DFT results

Ag3NbSe2S2 [Cmm2], Cr replacing Nb
functional: r²SCAN+rVV10 with HSE06 band edges
remark: further charges may be stable
zero phonon line (electron capture at charge 0): 1.60 eV
relaxation energy (electron capture at charge 0): 0.07 eV
emission peak if radiative (electron capture at charge 0): 1.53 eV
emission width at 300 K (electron capture at charge 0): 0.14 eV

BaAgBiS3 [P21/m]
functional: HSE06
electronic permittivity: 7.11
refractive index: 2.67
birefringence: 0.389
reflectance below the gap: 0.207
electronic polarisability: 24.8 Å³ per formula unit

C8H8Br4 [P21/c]
functional: HSE06+D3
calculated band gap: 4.58 eV

BaFe2O(BO3)2 [R32]
functional: r²SCAN+U and HSE06
largest longitudinal e: 0.29 C/m²
largest longitudinal d: 4.6 pC/N
largest shear d: 20.6 pC/N
size of hydrostatic d: 0.0 pC/N
largest longitudinal g: 70.0 mV m/N
largest shear thickness coupling k2: 4.1 %

YClF2 [Cmcm]
functional: r2SCAN
volume: 15.7 Å³ per atom

Rb2Ge3P3 [C2/m]
functional: r²SCAN+rVV10 shifted to the HSE06 gap
calculated onset above band gap: 0.33 eV
onset of direct absorption at 10 per μm: 2.88 eV
direct absorption at 589 nm: 0.16 per μm
efficiency of an ideal solar cell 0.5 μm thick by direct absorption: 14.5 %

Cu2O [Imma]
functional: r2SCAN
remark: has imaginary modes
most imaginary phonon frequency: -24 cm-1

SnGeP2 [I-42d]
functional: PBEsol
lowest optical phonon at the zone centre (negative if imaginary): 54.29 cm⁻¹

FeRuSi8 [Cmmm]
functional: PBEsol
remark: without LO-TO splitting
highest zone-center phonon frequency: 469 cm⁻¹

SrB12H12 [P31c], (10-10) facet, H-terminated, with a half layer of H, BH and BH beneath, from the bulk band edges
functional: r2SCAN
surface ionization energy: 8.06 eV

Zr2Mn3Ga [R-3m]
functional: r2SCAN
states at the Fermi level: 0.71 per eV per atom

Cr2Pu3N6 [I4/mmm]
functional: r2SCAN
mean Bader charge (Cr): 1.58 e
mean Bader charge (Pu): 1.96 e
mean Bader charge (N): -1.51 e

Ti4TaCu3 [P4/mmm]
functional: HSE06
volume: 15.3 Å³ per atom

AgInSeS [Cc], Er replacing Ag
functional: r²SCAN+rVV10 with HSE06 band edges
remark: further charges may be stable; 4f levels left out
transition level above valence band (+2/+1): 1.16 eV
transition level below conduction band (+2/+1): 0.06 eV
transition level above valence band (+1/0): 1.21 eV
transition level below conduction band (+1/0): 0.01 eV

Sc5Ru4Hg [P4/mmm]
functional: r2SCAN
resistivity times mean free path along worst axis: 13.4 ×10⁻¹⁶ Ω m²

BaYAuTe3 [P21/m]
functional: r²SCAN+rVV10 shifted to the HSE06 gap
calculated onset above band gap: 0.59 eV
onset of direct absorption at 10 per μm: 2.57 eV
direct absorption at 589 nm: 3.9 per μm
efficiency of an ideal solar cell 0.5 μm thick by direct absorption: 17.7 %

Ca2PtO4 [Pbam]
functional: MACE-MPA-0 (machine-learned potential)
lowest optical phonon at the zone centre (negative if imaginary): 91.56 cm⁻¹

MnFeW2P4 [P-3m1], periodic 1/1 multilayer
functional: PBEsol
density of states within about 0.4 eV of the Fermi level: 0.610 states/eV per atom
spin polarisation near the Fermi level: -5.92 %
largest spin moment on one atom: 1.648 μB

K2CeSc2S6 [C2/m]
functional: HSE06
calculated least direct gap: 2.58 eV
calculated band gap with spin-orbit coupling: 2.37 eV

MgCdZn2O4 [Amm2]
functional: r2SCAN
hole mass (harmonic mean over directions): 0.675 m_e

Ba2ZnZrS5 [Cmc21]
functional: r²SCAN+rVV10
hole mass (along a): 1.1 m_e
hole mass (along c): 1.4 m_e
hole mass (along b): 2.3 m_e

ZnP2 (001) with an AlAs (100) overlayer
functional: r²SCAN+rVV10 with HSE06 band edges
valence offset (film less substrate): 0.510 eV
conduction offset (film less substrate): 0.364 eV

CaTc2O8 [P-3m1]
functional: r²SCAN+rVV10
formation energy: -1.94 eV per atom

Hf4PdC3 [R-3m]
functional: r2SCAN
bulk modulus: 200 GPa

Nb4Si [P21/m]
functional: PBEsol
formation energy: -0.37 eV per atom

perovskite CaZrS3 [Pnma], interstitial H
functional: r²SCAN with HSE06 band edges
transition level above valence band (+1/-1): 1.92 eV
transition level below conduction band (+1/-1): 0.11 eV

ordered Sr0.8Ca0.2H2 [R-3m]
functional: r2SCAN
mean Bader basin volume (Sr): 19.6 Å³
mean Bader basin volume (Ca): 14.5 Å³
mean Bader basin volume (H): 14.7 Å³

Cu2Co2PtNi [P4/mmm]
functional: SevenNet-l3i5 (machine-learned potential)
lowest optical phonon at the zone centre (negative if imaginary): 76.37 cm⁻¹

C24H22Cl2CoN6O2 [P-1]
functional: r²SCAN+rVV10 shifted to the HSE06 gap
refractive index at long wavelengths: 1.71
electronic permittivity: 2.92
refractive index at 589 nm: 1.74
birefringence at long wavelengths: 0.169
birefringence at 589 nm: 0.181
Abbe number: 36

Ba2ZnSi2O7 [C2/c], absolute temperature 300 K
functional: r2SCAN
median free path (heat carriers): 37 nm
median speed (heat carriers): 2.6 km/s
median lifetime (heat carriers): 12 ps

RhNiCuZn [F-43m], (110) facet, t_film = 4.1 Å
functional: PBEsol+SOC
calculated band gap: 0.00 eV

Y2CSe [R-3m]
functional: r2SCAN
energy above hull: 0.0 meV/atom
cohesive energy: 6.01 eV/atom
density: 5.52 g/cm³